Ag2AuBr6 (P21/c, #14) | r2SCAN+rVV10 | states at the Fermi level 0.31 per eV per atom
TaMo5 (C2/m) | r2SCAN | states at the Fermi level 0.48 per eV per atom
Zr2RuIn (P2/m, #10) | r2SCAN | states at the Fermi level 0.69 per eV per atom
La6AuIn5 (Immm) | r2SCAN | states at the Fermi level 0.82 per eV per atom
Mg2NiRh (Fm-3m) | r2SCAN | states at the Fermi level 0.43 per eV per atom
LaCu2Zn3 (P6/mmm, #191) | r2SCAN | states at the Fermi level 0.47 per eV per atom
Zr8O2N3 (C2/m, #12) | r2SCAN | states at the Fermi level 0.47 per eV per atom
La2Pd3Zn4Al (P-4m2, #115) | r2SCAN | states at the Fermi level 0.52 per eV per atom
Ag3Ga2 (Pnma) | r2SCAN | states at the Fermi level 0.30 per eV per atom
V3MoFe2 (P4/mmm, #123) | r2SCAN | states at the Fermi level 0.73 per eV per atom
La3Ni4Ge4 (Immm, #71) | r2SCAN | states at the Fermi level 0.76 per eV per atom
Sc2Sb (I4/mmm) | r2SCAN | states at the Fermi level 0.87 per eV per atom